First-principles data

Within HSE, interstitial Sn in Ca2SnO4 (Pbam) (remark: further charges may be stable) is found to have an E_ZPL (hole capture, initial charge +3) of 2.63 eV, a lattice relaxation energy for hole capture by the +3 charge state of 1.71 eV, an average phonon energy for hole capture in charge state +3 of 51 meV, a lower limit of the Huang-Rhys parameter for hole capture at q = +3 of 33.4, a classical hole capture barrier from the configuration coordinate diagram (initial charge +3) of 0.12 eV and an emission peak energy for radiative hole capture in charge state +3 of 0.92 eV.

Within r²SCAN with HSE06 band edges, a V_{Al} center in Mg₃Al₁₄O₂₄ (No. 8) (Wyckoff site 4b, x = 0.0, y = 0.25, z = 0.38) is found to have a zero-phonon line (ZPL) for electron capture at q = -2 of 3.32 eV, a lattice relaxation energy for electron capture by the -2 charge state of 1.31 eV, a mean phonon energy Eph for capture of an electron by the -2 charge state of 74 meV, a lower bound on the Huang–Rhys factor S for electron capture in charge state -2 of 17.6, a classical ΔEb for nonradiative electron capture at charge -2 of 0.77 eV and a PL peak position for radiative electron capture by the -2 charge state of 2.01 eV.

A V_{Hg} center in ordered Hg₀.₂₅Cd₀.₇₅Te (No. 121) was studied in r²SCAN+rVV10 with HSE06 band edges, where its zero-phonon line (ZPL) for electron capture at q = -1 equals 0.71 eV, its lattice relaxation energy for electron capture by the -1 charge state equals 0.35 eV, its mean phonon energy Eph for capture of an electron by the -1 charge state equals 9 meV, its lower bound on the Huang–Rhys factor S for electron capture in charge state -1 equals 37.0, its classical ΔEb for nonradiative electron capture at charge -1 equals 0.09 eV and its PL peak position for radiative electron capture by the -1 charge state equals 0.36 eV.

Within r²SCAN+rVV10 with HSE06 band edges, a Mn_{Zn} center in zinc(II) bromide (No. 142) (remark: further charges may be stable) is found to have a zero-phonon line (ZPL) for electron capture at q = +1 of 4.20 eV, a lattice relaxation energy for electron capture by the +1 charge state of 0.42 eV, a mean phonon energy Eph for capture of an electron by the +1 charge state of 20 meV and a PL peak position for radiative electron capture by the +1 charge state of 3.78 eV.

Within HSE, a Hᵢ center in tungstenite (tungsten(IV) sulfide) (No. 194) is found to have an E_ZPL (hole capture, initial charge 0) of 1.08 eV, a lattice relaxation energy for hole capture by the 0 charge state of 0.72 eV, an average phonon energy for hole capture in charge state 0 of 51 meV, a lower limit of the Huang-Rhys parameter for hole capture at q = 0 of 14.1 and a classical hole capture barrier from the configuration coordinate diagram (initial charge 0) of 0.05 eV.

Within r²SCAN with HSE06 band edges, S on P's site in BeP2 (C2/c) (site 8f at 0.17 0.06 0.92) is found to have an E_ZPL (hole capture, initial charge 0) of 0.95 eV, a lattice relaxation energy for hole capture by the 0 charge state of 0.36 eV, an average phonon energy for hole capture in charge state 0 of 30 meV, a lower limit of the Huang-Rhys parameter for hole capture at q = 0 of 11.8, a classical hole capture barrier from the configuration coordinate diagram (initial charge 0) of 0.25 eV and an emission peak energy for radiative hole capture in charge state 0 of 0.60 eV.

A Mg_{In} center in strontium thioindate (No. 70) (site multiplicity 32, Wyckoff letter h, frac. coords 0.09 0 0.95) was studied in r²SCAN+rVV10 with HSE06 band edges (remark: further charges may be stable), where its zero-phonon line (ZPL) for electron capture at q = 0 equals 2.47 eV, its lattice relaxation energy for electron capture by the 0 charge state equals 0.77 eV, its mean phonon energy Eph for capture of an electron by the 0 charge state equals 25 meV, its lower bound on the Huang–Rhys factor S for electron capture in charge state 0 equals 30.5, its classical ΔEb for nonradiative electron capture at charge 0 equals 0.93 eV and its PL peak position for radiative electron capture by the 0 charge state equals 1.70 eV.

Within r²SCAN+rVV10 with HSE06 band edges, a Bi_{N} center in SrCa₂BiN (No. 123) is found to have a zero-phonon line (ZPL) for electron capture at q = +1 of 0.66 eV, a lattice relaxation energy for electron capture by the +1 charge state of 0.17 eV, a PL peak position for radiative electron capture by the +1 charge state of 0.49 eV and a photoluminescence linewidth at 300 K for recombination of a conduction-band electron with the defect in charge state +1 of 0.22 eV.

A V_{Mo} center in Mg₃MoN₄ (No. 31) was studied in r²SCAN with HSE06 band edges (remark: further charges may be stable), where its zero-phonon line (ZPL) for electron capture at q = +2 equals 2.25 eV, its lattice relaxation energy for electron capture by the +2 charge state equals 0.78 eV, its mean phonon energy Eph for capture of an electron by the +2 charge state equals 37 meV, its lower bound on the Huang–Rhys factor S for electron capture in charge state +2 equals 20.9, its classical ΔEb for nonradiative electron capture at charge +2 equals 0.69 eV and its PL peak position for radiative electron capture by the +2 charge state equals 1.47 eV.

Within r²SCAN+rVV10 with HSE06 band edges, a Hᵢ center in SrCa₂Se₃ (No. 164) is found to have a zero-phonon line (ZPL) for electron capture at q = 0 of 1.79 eV, a lattice relaxation energy for electron capture by the 0 charge state of 0.75 eV, a mean phonon energy Eph for capture of an electron by the 0 charge state of 28 meV, a lower bound on the Huang–Rhys factor S for electron capture in charge state 0 of 26.4, a classical ΔEb for nonradiative electron capture at charge 0 of 0.37 eV and a PL peak position for radiative electron capture by the 0 charge state of 1.05 eV.

N on Zn's site in Ba2ZnN2 (I4/mmm) was studied in r²SCAN with HSE06 band edges (remark: further charges may be stable), where its E_ZPL (hole capture, initial charge +1) equals 0.67 eV and its classical hole capture barrier from the configuration coordinate diagram (initial charge +1) equals 0.00 eV.

A C_{N} center in Hf₃O₃N₂ (No. 63) was studied in r²SCAN with HSE06 band edges, where its zero-phonon line (ZPL) for electron capture at q = 0 equals 3.17 eV, its lattice relaxation energy for electron capture by the 0 charge state equals 0.82 eV, its mean phonon energy Eph for capture of an electron by the 0 charge state equals 56 meV, its lower bound on the Huang–Rhys factor S for electron capture in charge state 0 equals 14.7, its classical ΔEb for nonradiative electron capture at charge 0 equals 1.67 eV and its PL peak position for radiative electron capture by the 0 charge state equals 2.35 eV.

A Sn_{Sr} center in distrontium stannate (No. 64) was studied in r²SCAN with HSE06 band edges (remark: further charges may be stable), where its zero-phonon line (ZPL) for electron capture at q = +1 equals 2.55 eV, its lattice relaxation energy for electron capture by the +1 charge state equals 1.21 eV, its mean phonon energy Eph for capture of an electron by the +1 charge state equals 50 meV, its lower bound on the Huang–Rhys factor S for electron capture in charge state +1 equals 24.1, its classical ΔEb for nonradiative electron capture at charge +1 equals 0.37 eV and its PL peak position for radiative electron capture by the +1 charge state equals 1.34 eV.

Within r²SCAN with HSE06 band edges, a Zr_{Y} center in gamma-YPS (No. 14) is found to have an E_ZPL (hole capture, initial charge 0) of 5.31 eV, a lattice relaxation energy for hole capture by the 0 charge state of 1.07 eV, an average phonon energy for hole capture in charge state 0 of 79 meV, a lower limit of the Huang-Rhys parameter for hole capture at q = 0 of 13.5, a classical hole capture barrier from the configuration coordinate diagram (initial charge 0) of 4.19 eV and an emission peak energy for radiative hole capture in charge state 0 of 4.24 eV.

Within r²SCAN with HSE06 band edges, a Cr_{Ca} center in Ca₄SiN₄ (No. 14) (Wyckoff position 4e at (0.05, 0.08, 0.38)) (remark: further charges may be stable) is found to have a zero-phonon line (ZPL) for electron capture at q = +2 of 1.37 eV, a lattice relaxation energy for electron capture by the +2 charge state of 1.01 eV, a mean phonon energy Eph for capture of an electron by the +2 charge state of 53 meV and a classical ΔEb for nonradiative electron capture at charge +2 of 0.03 eV.

Within r²SCAN with HSE06 band edges, interstitial O in AgZnPO4 (P21/c) is found to have an E_ZPL (hole capture, initial charge -1) of 1.82 eV, a lattice relaxation energy for hole capture by the -1 charge state of 0.84 eV, an average phonon energy for hole capture in charge state -1 of 26 meV, a lower limit of the Huang-Rhys parameter for hole capture at q = -1 of 31.9, a classical hole capture barrier from the configuration coordinate diagram (initial charge -1) of 0.29 eV and an emission peak energy for radiative hole capture in charge state -1 of 0.98 eV.